Crystal & Symmetry & Case & Method & Remark & Directionally averaged κL at 300 K (BTE, r2SCAN+U) [W/(m K)] & Lattice thermal conductivity along the least conductive direction at 300 K (r2SCAN+U) [W/(m K)] & Lattice thermal conductivity anisotropy κ_max/κ_min at 300 K (r2SCAN+U) \\
\hline
ZnFeOF3 & P21/m, monoclinic & temperature: 300 & Boltzmann equation in r2SCAN+U & without scattering by spins & 3.16 & 1.97 & 2.7 \\